Calculated properties

* SrBa₂TeO₆ (space group I4/m, no. 87): r2SCAN+rVV10 magnetic moment 0.00 μB per formula unit
* Sn₃AgSe₄ (space group Cmmm, no. 65): r2SCAN+rVV10 magnetic moment 0.00 μB per formula unit
* delafossite copper scandium oxide (space group R3̄m, no. 166): r2SCAN meta-GGA magnetic moment 0.00 μB per formula unit
* NiCoFe₂ (space group I4/mmm, no. 139): WC magnetic moment 6.76 μB per formula unit
* In₂CsBr₃ (space group Pmc2₁, no. 26): r2SCAN+rVV10 magnetic moment 0.00 μB per formula unit
* Cu₂SeBr₃ (space group C2/m, no. 12): r2SCAN+rVV10 magnetic moment 0.56 μB per formula unit
* Pb₄Tm₂NaK (space group P4/mmm, no. 123): r2SCAN meta-GGA (remark: 4f moments left out) magnetic moment 0.30 μB per formula unit
* CaMg6Zn3 (space group P63mc): r2SCAN meta-GGA magnetic moment 0.00 μB per formula unit
* CaTl₂Se₂ (space group R3̄m, no. 166): r2SCAN+rVV10 magnetic moment 0.00 μB per formula unit
* Rh₂LuSb (space group Fm3̄m, no. 225): r2SCAN meta-GGA magnetic moment 0.00 μB per formula unit
* Ir₂LaP (space group P6₂22, no. 180): r2SCAN meta-GGA magnetic moment 0.00 μB per formula unit
* AgSr₈Ba₂₃O₃₂ (space group P4/mmm, no. 123): r2SCAN0 (remark: the magnetic order is undecided) magnetic moment 1.00 μB per formula unit